Simulation summary

According to PBEsol, Ge$_2$Si in I4/mmm, #139 has a volume of the unit cell (6 atoms) of 114.5 Å³.